Calculated properties

Task: estimate the r2SCAN+rVV10 result for C22H18 (space group P-1, triclinic).
Answer: E_above_hull 421 meV atom⁻¹, crystal binding energy relative to isolated atoms 5.02 eV atom⁻¹ and density ρ 1.44 g cm⁻³

Task: estimate the HSE06 result for Ba2Pt3IrO12 (space group C2/m, monoclinic).
Answer: computed Eg 0.0 eV

Q: What does r2SCAN+rVV10 give for orthorhombic SrZrO3 (010)/hexagonal MoN (10-10) (remark: an idealized interface; this method failed its lab check)?
A: The frozen-ion inverse interfacial capacitance is -0.5 m²/F and the clamped-ion EOT penalty is -0.2 Å.

Q: What does r²SCAN give for SmCu2Si2 (space group I4/mmm)?
A: The copper electric field gradient (Vzz) is -1.45 ×10²¹ V/m², the Cu-site field-gradient asymmetry parameter is 0.00, the magnitude of e²qQ/h at the Cu site is 7.70 MHz, the highest ν_NQR(Cu) is 3.85 MHz, the silicon electric field gradient (Vzz) is 1.47 ×10²¹ V/m² and the Si-site field-gradient asymmetry parameter is 0.00.

Task: estimate the r²SCAN result for ZrVFe (space group Amm2, orthorhombic).
Answer: plasma frequency ωp 2.38 eV, root-mean-square Fermi velocity 2.09 ×10⁵ m/s, ρλ 20.7 ×10⁻¹⁶ Ω m², lowest free-carrier plasma energy 2.36 eV, plasma frequency along the direction where it is highest 2.40 eV and resistivity–mean free path product along the best axis 20.0 ×10⁻¹⁶ Ω m²

Q: What does r²SCAN give for Hf5Ir6Zn (space group Immm, orthorhombic)?
A: The orbital-resolved DOS at EF for Hf 5d (eV⁻¹ per Hf atom) is 0.49, the orbital-resolved DOS at EF for Ir 5d (eV⁻¹ per Ir atom) is 0.26 and the orbital-resolved DOS at EF for Zn 3d (eV⁻¹ per Zn atom) is 0.008.

Task: estimate the GGA-PBEsol result for MnAu2In (space group Pmmm, orthorhombic).
Answer: atomic volume 17 A^3/atom

Task: estimate the r²SCAN result for ordered Sc3Al0.5Ga0.5Si2 (space group C2/m, monoclinic) (under biaxial strain of -0.8% in the (001) plane).
Answer: lowest ω_opt(Γ) (< 0 if imaginary) 100.7 1/cm